Q: What does Meep, on r²SCAN+U with the gap of HSE06 give for CaCuO2 (Cmmm)?
A: The extinction ratio of the wire grid at 248 nm is 13.4 dB and the WGP transmission T (λ = 248 nm) is 60 %.

Task: estimate the r²SCAN+U result for BaCo(PO4)F (P2_12_12_1, no. 19).
Answer: elastic stiffness constant C11 97.2 GPa, elastic stiffness constant C12 60.0 GPa, elastic stiffness constant C13 55.5 GPa, elastic stiffness constant C22 139 GPa, elastic stiffness constant C23 56.8 GPa and elastic stiffness constant C33 120 GPa

Task: estimate the optPBE-vdW result for the (100) face of RbLi2F3 (I4/mmm, no. 139) (7.7 Å slab).
Answer: surface electron affinity 1.7 eV

Task: estimate the r²SCAN+rVV10 result for CrN(100) (Fm-3m) with an AuSn(10-10) (P6_3/mmc) overlayer (remark: this method failed a lab check: work of separation).
Answer: W_sep 1.13 J m⁻²